crystal & space group & functional & net spin moment [μB/atom] \\
\hline
perovskite calcium manganate & Pnma & r²SCAN+U & 0.00 \\
BaMn2F6 & P-31m & r²SCAN+U & 1.11 \\